{"compound": "Pb₄Sn₄S₄TeSe₃", "space_group": "R3m, #160", "method": "PET-OMat-S (machine-learned potential)", "unit cell volume (hexagonal axes) [Å³]": 1361, "number of atoms in the cell": 48}
{"compound": "CaCd₄F₁₀", "space_group": "I4/mmm, #139", "method": "r2SCAN", "unit cell volume [Å³]": 393.3, "number of formula units Z": 2}
{"compound": "MoSiC₂", "space_group": "P6₃mc, #186", "method": "r2SCAN", "unit cell volume [Å³]": 82.64, "number of atoms in the cell": 8}
{"compound": "Pt", "method": "PBE", "unit cell volume [Å³]": 62.49, "number of atoms in the cell": 4}